First-principles data

Formula & Space group & System & Theory & Remark & Average outward displacement of the defect's nearest neighbors [Å] & Displacement d$_{max}$ of the most displaced host atom [Å] \\
\hline
ScVAu$_{4}$ & P4/mmm & neutral v$_{Sc}$ center, 24 atoms per supercell & r²SCAN & - & -0.063 & 0.088 \\
ordered Ba$_{0.75}$Ca$_{0.25}$ & P4/mmm & neutral V$_{Ba}$ center (next to 12 Ba and 2 Ca), 32 atoms per supercell & r²SCAN & - & -0.013 & 0.280 \\
CaPdRhGe$_{2}$ & I-4m2 & neutral Rh$_{Ge}$ center, 25 atoms per supercell & r²SCAN & - & 0.036 & 0.092 \\
ordered Y$_{3}$Sc$_{0.5}$In$_{0.5}$N$_{4}$ & P2/m & neutral In$_{Y}$ center (site 3 of 4), 32 atoms per supercell & r²SCAN & - & 0.004 & 0.080 \\
Sr$_{3}$MgCu$_{3}$ & P2$_{1}$/m & neutral V$_{Sr}$ center (6-fold site), 28 atoms per supercell & r²SCAN & - & -0.059 & 0.716 \\
Ru3Co5Si8 & R3 & neutral Co vacancy (next to 7 Si), 32-atom cell & r²SCAN & - & -0.055 & 0.164 \\
TiCoSn & P6$_{3}$/mmc & neutral V$_{Co}$ center, 36 atoms per supercell & r²SCAN & - & 0.024 & 0.153 \\
Pd$_{8}$AgZn$_{2}$ & C2/m & neutral Ag$_{Pd}$ center (site 1 of 4), 33 atoms per supercell & r²SCAN & - & 0.020 & 0.064 \\
Fe3Co2Pt3Ni4 & Pm & neutral Pt vacancy (next to 3 Co, 4 Fe, 1 Ni and 4 Pt), 24-atom cell & PBEsol & - & -0.066 & 0.110 \\
VAu$_{3}$ & I4/mmm & neutral Au$_{V}$ center, 32 atoms per supercell & r²SCAN & - & 0.032 & 0.043 \\
CaMnRhP$_{2}$ & I-4m2 & neutral Mn$_{P}$ center, 25 atoms per supercell & r²SCAN & - & 0.034 & 0.207 \\
La$_{3}$Ir$_{7}$Cu$_{2}$ & C2/m & neutral Cu$_{La}$ center (20-fold site), 36 atoms per supercell & r²SCAN & - & -0.032 & 0.238 \\
Sr$_{2}$ZrAlO$_{6}$ & Fm-3m & neutral V$_{Zr}$ center, 40 atoms per supercell & r²SCAN & - & 0.066 & 0.251 \\
ordered K$_{0.5}$Na$_{0.5}$SnCl$_{3}$ & R3 & neutral V$_{Sn}$ center (6-fold site), 40 atoms per supercell & PBEsol & - & 0.075 & 1.144 \\
In$_{2}$Ga$_{2}$Al$_{3}$P$_{7}$ & R3m & neutral V$_{Ga}$ center (site 2 of 2), 42 atoms per supercell & r²SCAN & - & -0.018 & 0.091 \\
TiRu$_{6}$Al$_{5}$ & I4/mmm & neutral Al$_{Ru}$ center (next to 6 Al and 2 Ti), 24 atoms per supercell & r²SCAN & - & 0.107 & 0.176 \\
MgZr3Pd12 & P4/mmm & neutral Mg-on-Pd antisite (site 3 of 5), 32-atom cell & r²SCAN & - & -0.021 & 0.046 \\
TaWMo$_{2}$Se$_{8}$ & Cm & neutral V$_{Se}$ center (site 8 of 8), 24 atoms per supercell & r²SCAN+rVV10 & - & -0.144 & 0.189 \\
TiNbMoCo & F-43m & neutral Nb-on-Co antisite, 32-atom cell & r²SCAN & doubtful & 0.054 & 0.076 \\
LuF$_{3}$ & Pm-3m & neutral V$_{Lu}$ center, 32 atoms per supercell & HSE06 & - & 0.071 & 1.320 \\
Mg3Zn4O7 & C2/m & neutral O vacancy (next to 6 Zn), 28-atom cell & r²SCAN & - & -0.085 & 0.114 \\
ordered Cd$_{0.2}$Hg$_{0.2}$Zn$_{0.6}$Te & Cm & neutral V$_{Te}$ center (site 2 of 5), 30 atoms per supercell & HSE06 & - & -0.012 & 2.035 \\